Task: estimate the r2SCAN meta-GGA result for Th2GeC [R-3m].
Answer: magnetic moment 0.00 μB/formula unit

Q: What does r2SCAN meta-GGA give for GdPdTl [P6̄2m]?
A: The magnetic moment is 7.43 μB/formula unit.

Task: estimate the r2SCAN meta-GGA result for Ti₂CO [C2/m].
Answer: magnetic moment 0.00 μB/formula unit

Q: What does DFT-LDA give for Li₂CoCl₄ [Cmmm] (remark: other calculations of this phase find no net moment)?
A: The magnetic moment is 3.00 μB/formula unit.

Q: What does r2SCAN+U give for CuVO₃ [P1̄]?
A: The magnetic moment is 0.00 μB/formula unit.

Q: What does r2SCAN+U give for K₄MgPu₃O₁₂ [Im3̄m]?
A: The magnetic moment is 6.0 μB/formula unit.

Q: What does r2SCAN meta-GGA give for Ba₅Sn₂O₉ [C2/m]?
A: The magnetic moment is 0.00 μB/formula unit.

Q: What does AK13 give for Mg₅NiO₆ [C2/m] (remark: other calculations of this phase find no net moment)?
A: The magnetic moment is 2.00 μB/formula unit.

Q: What does HSE06 hybrid DFT give for Fe2PdCo6 [C2/m] (remark: another spin order may be lower)?
A: The magnetic moment is 18.19 μB/formula unit.

Q: What does r2SCAN+rVV10 give for Cs₂RbUBr₈ [P2/m]?
A: The magnetic moment is 1.00 μB/formula unit.

Q: What does r2SCAN+U give for BaMoO₃(SeO₃) [P3m1]?
A: The magnetic moment is 0.00 μB/formula unit.

Q: What does r2SCAN+rVV10 give for CuAg₂P [P1̄]?
A: The magnetic moment is 0.00 μB/formula unit.

Q: What does r2SCAN+rVV10 give for Ba2OsO4 [I4/mmm]?
A: The magnetic moment is 0.00 μB/formula unit.

Q: What does r2SCAN meta-GGA give for BaInO [Pmmm]?
A: The magnetic moment is 0.00 μB/formula unit.

Q: What does DFT (PBEsol) give for Heusler MnCo₂Sb?
A: The magnetic moment is 5.94 μB/formula unit.

Task: estimate the r2SCAN meta-GGA result for Ni₁₃Pd₂Al₄Si [P4/m].
Answer: magnetic moment 3.81 μB/formula unit